Simulation summary

Formula  Space group  Functional  Result
C13H10Br2N2O  C2/c  r2SCAN+rVV10  unit cell volume 1220 Å³; number of formula units Z 4
Ni₂SiP  Pbca, No. 61  r2SCAN  volume of the conventional unit cell (Z = 8) 393.0 Å³
strontium copper zirconium selenide Sr₂CuZrSe₅  Cmc2₁, No. 36  r2SCAN+rVV10  volume of the unit cell (Z = 4) 889.6 Å³
intermetallic CoAu₂AgSn₄  P2/m, No. 10  PBEsol  volume of the unit cell 165.1 Å³; number of formula units Z 1; volume per atom 20.63 Å³
Ni₂NCl  P4̄m2, No. 115  PET-MAD-S 1.6 (machine-learned potential)  cell volume V (4 atoms) 50.84 Å³; volume per atom 12.71 Å³
Sr3GaN3  P63/m  r2SCAN+rVV10  unit cell volume (14 atoms) 265.0 Å³
intermetallic PdNi₂BiIn₆  Pm, No. 6  PBEsol  cell volume V (10 atoms) 214.6 Å³
hafnium zirconium tin sulfide HfZrSn₂S₈  Pm, No. 6  PET-OMat-S+D3(BJ) (machine-learned potential)  unit cell volume 267.1 Å³; number of formula units Z 1
V4O7  P-1  r2SCAN+U  unit-cell volume 223.3 Å³; number of formula units Z 2
Ge₂SiN₄  Cc, No. 9  PET-OMat-S (machine-learned potential)  cell volume 307.7 Å³; number of formula units Z 4
potassium magnesium antimonide KMgSb  P4/nmm, No. 129  PBEsol  unit cell volume 187.9 Å³; number of atoms in the cell 6; volume per atom 31.31 Å³
calcium lanthanum sulfide CaLa₂S₄  I4̄2d, No. 122  r2SCAN+rVV10  volume of the unit cell (Z = 4) 650.7 Å³; volume per atom 23.24 Å³
vanadium molybdenum platinum telluride VMo₂PtTe₈  P2/m, No. 10  rev-vdW-DF2  volume of the unit cell 311.2 Å³; number of atoms in the cell 12
LaYTa2O8  C2  MACE-MPA-0+D3(BJ) (machine-learned potential)  volume of the unit cell (Z = 2) 314.0 Å³
MgLi₂SiS₄  I4̄2m, No. 121  N12  unit cell volume (Z = 2) 309.7 Å³
Si₃CGe₂  I4̄m2, No. 119  r2SCAN-L  conventional cell volume (12 atoms) 205.8 Å³
Cs₄K₂Rb₂Se₃S  Fmm2, No. 42  GAM  cell volume V (48 atoms) 2282 Å³; volume per atom 47.54 Å³
Mg4SSe2Te  R3m  PBEsol+D3(BJ)  unit cell volume (hexagonal axes) 637.7 Å³; number of formula units Z 3
intermetallic MgZrRuCu  P4mm, No. 99  r2SCAN  unit cell volume 66.06 Å³; number of atoms in the cell 4
GeHfN₂O  Cm, No. 8  PBE  unit cell volume (20 atoms) 318.9 Å³; volume per atom 15.95 Å³
PdCuSbSeS  Cmc2₁, No. 36  SevenNet-0 (machine-learned potential)  volume of the conventional unit cell (Z = 4) 412.2 Å³
intermetallic Cu₅Ni  P4/mmm, No. 123  r2SCAN  cell volume (Z = 1) 67.43 Å³
pyrite-type PbO₂  -  MACE-MPA-0 (machine-learned potential)  unit cell volume 163.0 Å³; number of formula units Z 4; volume per atom 13.58 Å³
bismuth silver gallium sulfide BiAg₂GaS₄  I4̄, No. 82  MACE-MPA-0 (machine-learned potential)  volume of the conventional unit cell 408.9 Å³; number of formula units Z 2; volume per atom 25.55 Å³
lead tin sulfide Pb₄SnS₅  R3̄m, No. 166  HSE06  unit-cell volume (hexagonal axes) 785.2 Å³; number of atoms in the cell 30
niobium bismuth oxide NbBi₆O₁₂  R3̄, No. 148  vdW-DF2  unit cell volume (hexagonal axes, 57 atoms) 943.1 Å³
Ca6SnO8  Fm-3m  SevenNet-0 (machine-learned potential)  conventional cell volume (Z = 4) 887.6 Å³
Mg4Cu4SnSb3  P-43m  PBEsol  unit cell volume (Z = 1) 233.4 Å³; volume per atom 19.45 Å³
manganese hydride MnH₂  I4/mmm, No. 139  r2SCAN  unit cell volume (6 atoms) 37.08 Å³
GeSiN₂O  P2₁, No. 4  PBE  cell volume (Z = 2) 131.9 Å³
beta-K₃AlF₆  -  B3LYP  volume of the unit cell (Z = 10) 1581 Å³; volume per atom 15.81 Å³
intermetallic YMg₂AgAu₄  R3̄m, No. 166  r2SCAN  unit cell volume (hexagonal axes, 24 atoms) 466.8 Å³